At the r²SCAN+rVV10 with HSE06 band edges level, the point defect V$_{\mathrm{Mg}}$ in cubic MgHg$_3$Te$_4$ in P$\bar{4}$3m (defect formation energy minimized over growth conditions) (remark: further charges may be stable) shows an E$_f$(q = +4, E$_F$ = E$_{VBM}$) of 1.48 eV, an E$_f$(q = +3, E$_F$ = E$_{VBM}$) of 1.30 eV, an E$_f$(q = +2, E$_F$ = E$_{VBM}$) of 1.10 eV, an E$_f$(q = 0, E$_F$ = E$_{VBM}$) of 1.31 eV and an E$_f$(q = -2, E$_F$ = E$_{VBM}$) of 1.86 eV.
At the r²SCAN with HSE06 band edges level, the point defect Mg$_{\mathrm{Cu}}$ in chalcopyrite copper indium sulfide (defect formation energy minimized over growth conditions) shows an E$_f$(q = +1, E$_F$ = E$_{VBM}$) of -0.53 eV and an E$_f$(q = 0, E$_F$ = E$_{VBM}$) of 0.65 eV.
At the r²SCAN with HSE06 band edges level, the point defect Sr$_{\mathrm{i}}$ in trigonal SrBi$_2$O$_6$ in P$\bar{3}$1m (μ$_i$ fixed by the host's decomposition phases) (remark: further charges may be stable) shows an E$_f$(q = +2, E$_F$ = E$_{VBM}$) of -2.02 eV.
At the r²SCAN+rVV10 with HSE06 band edges level, Mg vacancy in Mg2HgSe3 in Cc (site 4a at 0.0 0.25 0.5, in the growth that favours it most) shows an E$_f$(q = +4, E$_F$ = E$_{VBM}$) of 1.04 eV, an E$_f$(q = +3, E$_F$ = E$_{VBM}$) of 0.73 eV, an E$_f$(q = +2, E$_F$ = E$_{VBM}$) of 0.73 eV, an E$_f$(q = +1, E$_F$ = E$_{VBM}$) of 2.05 eV, an E$_f$(q = 0, E$_F$ = E$_{VBM}$) of 2.29 eV and an E$_f$(q = -1, E$_F$ = E$_{VBM}$) of 2.82 eV.
At the r²SCAN with HSE06 band edges level, the point defect W$_{\mathrm{Ta}}$ in orthorhombic tantalum(V) nitride (8f (0, 0.13, 0.56), at equilibrium with the competing phases the host would decompose into) shows an E$_f$(q = -1, E$_F$ = E$_{VBM}$) of 3.65 eV, an E$_f$(q = -2, E$_F$ = E$_{VBM}$) of 6.01 eV and an E$_f$(q = -3, E$_F$ = E$_{VBM}$) of 8.78 eV.
At the r²SCAN+rVV10 with HSE06 band edges level, the point defect V$_{\mathrm{Bi}}$ in orthorhombic Ba$_2$MgBi$_2$ in Cmc2$_1$ (Wyckoff site 4a, (x, y, z) = (0, 0.44, 0.79), atomic chemical potentials minimizing the defect formation energy) shows an E$_f$(q = +2, E$_F$ = E$_{VBM}$) of 0.33 eV, an E$_f$(q = +1, E$_F$ = E$_{VBM}$) of 0.74 eV, an E$_f$(q = 0, E$_F$ = E$_{VBM}$) of 1.65 eV and an E$_f$(q = -1, E$_F$ = E$_{VBM}$) of 2.93 eV.
At the r²SCAN with HSE06 band edges level, V on Lu's site in scheelite-type LuVO4 in I41/a (in the growth that favours it most) (remark: further charges may be stable) shows an E$_f$(q = 0, E$_F$ = E$_{VBM}$) of 1.37 eV and an E$_f$(q = -1, E$_F$ = E$_{VBM}$) of 4.65 eV.
According to r²SCAN with HSE06 band edges, the point defect Ag$_{\mathrm{i}}$ in chalcopyrite silver gallium sulfide in I$\bar{4}$2d (defect formation energy minimized over growth conditions) has an E$_f$(q = +1, E$_F$ = E$_{VBM}$) of 0.20 eV and an E$_f$(q = 0, E$_F$ = E$_{VBM}$) of 2.41 eV.